Computed values

r2SCAN meta-GGA predicts that Pd14AgSe (Amm2) has an energy above the convex hull of 64 meV/atom, an E_coh per atom of 3.93 eV atom⁻¹, a density of states at the Fermi level of 1.17 per eV per atom, a γ_band of 44.0 mJ/(mol K²) and a D_calc of 11.35 g/cm³.
r2SCAN meta-GGA gives Zn7Al (P-6m2, #187) an energy above the convex hull of 28 meV/atom, an E_coh per atom of 1.71 eV atom⁻¹, a density of states at the Fermi level of 0.21 per eV per atom, a γ_band of 3.92 mJ/(mol K²) and a D_calc of 6.81 g/cm³.
PBEsol+DMFT gives CoAlGe (P4/nmm, #129) (+2% biaxial strain parallel to (110), zero out-of-plane strain) a Sommerfeld coefficient γ of 6.573 mJ/(mol K²).
r2SCAN meta-GGA gives Ca3MgPd2 (Immm, #71) an energy above the convex hull of 91 meV/atom, an E_coh per atom of 3.17 eV atom⁻¹, a density of states at the Fermi level of 0.56 per eV per atom, a γ_band of 7.98 mJ/(mol K²) and a D_calc of 3.93 g/cm³.